{"compound": "TlSrLaCuO5", "space_group": "Aem2", "system": "double counting: following, kelvin: 600", "method": "PBEsol+DMFT at 600 K, paramagnetic", "paramagnet's gap by DMFT [eV]": 0.0, "mass enhancement by DMFT": 3.1, "electronic heat capacity coefficient γ by DMFT, per formula unit [mJ/(mol K²)]": 8.3, "paramagnet's largest lasting local moment along one axis by DMFT [μB]": 0.4, "largest instantaneous local moment along one axis by DMFT [μB]": 0.85}
{"compound": "YCoNi2", "space_group": "R-3m", "system": "double counting: fixed, kelvin: 600", "method": "PBEsol+DMFT at 600 K with a fixed double counting, paramagnetic", "paramagnet's gap by DMFT [eV]": 0.0, "mass enhancement by DMFT": 2.0, "electronic heat capacity coefficient γ by DMFT, per formula unit [mJ/(mol K²)]": 39.6, "paramagnet's largest lasting local moment along one axis by DMFT [μB]": 0.8, "largest instantaneous local moment along one axis by DMFT [μB]": 1.56}
{"compound": "CoFeS4", "space_group": "P21/c", "system": "double counting: fixed, kelvin: 600", "method": "PBEsol+DMFT at 600 K with a fixed double counting, paramagnetic", "paramagnet's gap by DMFT [eV]": 0.0, "mass enhancement by DMFT": 2.5, "electronic heat capacity coefficient γ by DMFT, per formula unit [mJ/(mol K²)]": 30.4, "paramagnet's largest lasting local moment along one axis by DMFT [μB]": 0.9, "largest instantaneous local moment along one axis by DMFT [μB]": 1.53}
{"compound": "CrFeNi₂", "space_group": "#139", "system": "double counting: fixed, kelvin: 600", "method": "PBEsol+DMFT at 600 K with a fixed double counting, paramagnetic", "paramagnet's gap by DMFT [eV]": 0.0, "lasting local moment by DMFT [μB]": 1.9, "instantaneous local moment by DMFT [μB]": 2.79}
{"compound": "SrGdMnO₄", "space_group": "#107", "system": "double counting: following, kelvin: 600", "method": "PBEsol+DMFT at 600 K, paramagnetic", "paramagnet's gap by DMFT [eV]": 0.6, "paramagnet's largest lasting local moment along one axis by DMFT [μB]": 3.8, "largest instantaneous local moment along one axis by DMFT [μB]": 3.92}
{"compound": "Pd₂CoGa", "space_group": "#139", "system": "double counting: fixed, kelvin: 600", "method": "PBEsol+DMFT at 600 K with a fixed double counting, paramagnetic", "paramagnet's gap by DMFT [eV]": 0.0, "paramagnet's largest lasting local moment along one axis by DMFT [μB]": 1.8, "largest instantaneous local moment along one axis by DMFT [μB]": 1.95}
{"compound": "KCrCoP2", "space_group": "I-4m2", "system": "double counting: fixed, kelvin: 600", "method": "PBEsol+DMFT at 600 K with a fixed double counting, paramagnetic", "paramagnet's gap by DMFT [eV]": 0.0, "mass enhancement by DMFT": 2.3, "electronic heat capacity coefficient γ by DMFT, per formula unit [mJ/(mol K²)]": 40.4, "paramagnet's largest lasting local moment along one axis by DMFT [μB]": 1.4, "largest instantaneous local moment along one axis by DMFT [μB]": 2.35}
{"compound": "TiCrAs₂", "space_group": "#164", "system": "double counting: fixed, kelvin: 600", "method": "PBEsol+DMFT at 600 K with a fixed double counting, paramagnetic", "paramagnet's gap by DMFT [eV]": 0.0, "paramagnet's largest lasting local moment along one axis by DMFT [μB]": 3.1, "largest instantaneous local moment along one axis by DMFT [μB]": 3.36}
{"compound": "full-Heusler Co₂MnSi", "system": "double counting: fixed, kelvin: 600", "lab value": "Co2MnSi (full-Heusler, Fm-3m): band gap = 0 eV (metallic, no gap)", "method": "PBEsol+DMFT at 600 K with a fixed double counting, paramagnetic", "paramagnet's gap by DMFT [eV]": 0.0, "paramagnet's largest lasting local moment along one axis by DMFT [μB]": 3.3, "largest instantaneous local moment along one axis by DMFT [μB]": 3.50}
{"compound": "LaFeN₂", "space_group": "#152", "system": "double counting: following, kelvin: 1200", "method": "PBEsol+DMFT at 1200 K, paramagnetic", "paramagnet's gap by DMFT [eV]": 0.3, "paramagnet's largest lasting local moment along one axis by DMFT [μB]": 4.0, "largest instantaneous local moment along one axis by DMFT [μB]": 4.08}
{"compound": "YCrFeSi2", "space_group": "P4/nmm", "system": "double counting: fixed, kelvin: 600", "method": "PBEsol+DMFT at 600 K with a fixed double counting, paramagnetic", "paramagnet's gap by DMFT [eV]": 0.0, "lasting local moment by DMFT [μB]": 2.5, "instantaneous local moment by DMFT [μB]": 3.06}
{"compound": "Co7Ni3Ga4", "space_group": "R3", "system": "double counting: fixed, kelvin: 600", "method": "PBEsol+DMFT at 600 K with a fixed double counting, paramagnetic", "paramagnet's gap by DMFT [eV]": 0.0, "mass enhancement by DMFT": 2.0, "electronic heat capacity coefficient γ by DMFT, per formula unit [mJ/(mol K²)]": 100.0, "paramagnet's largest lasting local moment along one axis by DMFT [μB]": 0.5, "largest instantaneous local moment along one axis by DMFT [μB]": 1.50}
{"compound": "CsNbI₃", "space_group": "#194", "system": "u: 3.6, double counting: following, kelvin: 600", "method": "PBEsol+DMFT at 600 K with U = 3.6 eV, paramagnetic", "paramagnet's gap by DMFT [eV]": 0.0, "paramagnet's largest lasting local moment along one axis by DMFT [μB]": 2.3, "largest instantaneous local moment along one axis by DMFT [μB]": 2.58}
{"compound": "VO", "space_group": "#63", "system": "double counting: following, kelvin: 600", "method": "PBEsol+DMFT at 600 K, paramagnetic", "paramagnet's gap by DMFT [eV]": 1.2, "paramagnet's largest lasting local moment along one axis by DMFT [μB]": 2.8, "largest instantaneous local moment along one axis by DMFT [μB]": 2.88}
{"compound": "ThMn₂AlGe", "space_group": "#107", "system": "double counting: fixed, kelvin: 600", "method": "PBEsol+DMFT at 600 K with a fixed double counting, paramagnetic", "paramagnet's gap by DMFT [eV]": 0.0, "paramagnet's largest lasting local moment along one axis by DMFT [μB]": 3.2, "largest instantaneous local moment along one axis by DMFT [μB]": 3.44}
{"compound": "ThFe₃Co₂", "space_group": "#191", "system": "double counting: fixed, kelvin: 600", "method": "PBEsol+DMFT at 600 K with a fixed double counting, paramagnetic", "paramagnet's gap by DMFT [eV]": 0.0, "mass enhancement by DMFT": 3.4, "electronic heat capacity coefficient γ by DMFT, per formula unit [mJ/(mol K²)]": 136.7, "paramagnet's largest lasting local moment along one axis by DMFT [μB]": 1.8, "largest instantaneous local moment along one axis by DMFT [μB]": 2.35}
{"compound": "In2CrS4", "space_group": "I41/amd", "system": "double counting: fixed, kelvin: 600", "method": "PBEsol+DMFT at 600 K with a fixed double counting, paramagnetic", "paramagnet's gap by DMFT [eV]": 0.0, "mass enhancement by DMFT": 2.1, "electronic heat capacity coefficient γ by DMFT, per formula unit [mJ/(mol K²)]": 24.0, "paramagnet's largest lasting local moment along one axis by DMFT [μB]": 4.0, "largest instantaneous local moment along one axis by DMFT [μB]": 4.07}
{"compound": "CaCu5-type LaCo₅", "system": "j: 1.1, double counting: fixed, kelvin: 600", "method": "PBEsol+DMFT at 600 K with J = 1.1 eV and a fixed double counting, paramagnetic", "paramagnet's gap by DMFT [eV]": 0.0, "mass enhancement by DMFT": 3.1, "electronic heat capacity coefficient γ by DMFT, per formula unit [mJ/(mol K²)]": 140.2, "paramagnet's largest lasting local moment along one axis by DMFT [μB]": 1.1, "largest instantaneous local moment along one axis by DMFT [μB]": 1.73}